DFT results

monoclinic RbNaH₂O₂ (space group Pm), barium dopant on a rubidium site (Ba_Rb), 1-in-6 replacement; MACE-MPA-0 (machine-learned potential); substitutional energy -2.32 eV
TeI, chlorine dopant on an iodine site (Cl_I) (2-fold site) in a sheet, 1-in-16 replacement; SevenNet-l3i5+D3(BJ) (machine-learned potential); substitutional energy -0.27 eV
hexagonal KO (space group P6̄2m), nitrogen dopant on an oxygen site (N_O) (site 1 of 2), 1-in-18 replacement; LDA (remark: doubtful: it includes the strain energy of another functional's geometry); substitutional energy 3.31 eV
tetragonal Mg₂SnSiN₄ (space group I4̄), oxygen dopant on a nitrogen site (O_N), 1-in-16 replacement; MACE-MPA-0 (machine-learned potential); substitutional energy -2.71 eV
orthorhombic CdMgBr₂I₂ (space group Pmm2), selenium dopant on an iodine site (Se_I) (next to 2 Cd), 1-in-8 replacement; LDA; substitutional energy 1.94 eV
tetragonal CoNiSi₄ (space group P4/mmm), iron dopant on a cobalt site (Fe_Co), 1-in-4 replacement; MACE-MPA-0 (machine-learned potential); substitutional energy 0.57 eV
orthorhombic ThAu (space group Cmcm), zirconium dopant on a thorium site (Zr_Th), 1-in-12 replacement; r²SCAN; substitutional energy 0.48 eV
trigonal Sn₂SiGe₃ (space group P3m1), antimony dopant on a germanium site (Sb_Ge) (next to 1 Si and 3 Sn), 1-in-12 replacement; LDA; substitutional energy 0.68 eV
SnGeSi3 (space group R3m), P substituting for Si (site 2 of 6), 1 in 18; PET-OMat-S (machine-learned potential); substitutional energy 0.27 eV
triclinic Ga₄Al₄As₃Sb₅ (space group P1), zinc dopant on a gallium site (Zn_Ga) (site 1 of 4), 1-in-8 replacement; r2SCAN+D3(BJ)+SOC (remark: doubtful: it includes the strain energy of another functional's geometry); substitutional energy 0.31 eV
Cu3HgC (space group R-3m), In substituting for Hg, 1 in 7; PBE; substitutional energy -0.04 eV
hexagonal La₂TiMoN₄ (space group P6̄m2), sulfur dopant on a nitrogen site (S_N) (next to 3 La, 1 N and 3 Ti), 1-in-16 replacement; PBEsol; substitutional energy 1.00 eV